Simulation summary

With r2SCAN, we obtain for takedaite (Ca₃(BO₃)₂) (at 300 K) a phonon frequency at which cumulative κ_lat reaches 50% of the total of 137 1/cm and a phonon frequency at which cumulative κ_lat reaches 90% of the total of 372 1/cm. Calculations on the (11-20) surface of Y3Mg3PdGa2 [P-62m] (ending in half a plane of Mg over 2 Mg) with r2SCAN yield an electron work function of 3.50 eV. Calculations on the (11-20) facet of La₃AgSnS₇ [P6₃] (outermost layer La, subsurface S, from the bulk band edges) with r2SCAN yield an E_vac − E_CBM of 2.12 eV. With r²SCAN+rVV10, we obtain for Ba₃InO [Pm-3m] a bulk modulus of 36.2 GPa. With r2SCAN, we obtain for Y₂Cu₃Si [Fmmm] a real part of the dielectric constant at a wavelength of 633 nm of -11 and an imaginary part of the dielectric constant at a wavelength of 633 nm of 12. With r2SCAN, we obtain for Sc₃MgIr₈ [P3m1] an electron occupation of the 3d subshell per scandium atom of 1.8, an occupied Sc 3d band center relative to the Fermi level of -2.63 eV, an electron occupation of the 5d subshell per iridium atom of 8.0 and an occupied Ir 5d band center relative to the Fermi level of -3.48 eV. Calculations on Y₂WMoN₆ [Fm-3m] with r2SCAN yield a magnetic moment per atom of 0.00 Bohr magnetons per atom. Calculations on the (11-2) surface of CoSi3P3 [Cm] (no spin) with r2SCAN (remark: may be polar) yield a surface energy per unit area of 1.43 J/m2.